Computed values

Cu2V3 in I4/mmm; LDA; unit-cell volume: 120.0 Å³; number of formula units Z: 2
CuIr3 in Cmmm; rev-vdW-DF2; unit-cell volume: 110.9 Å³; number of formula units Z: 2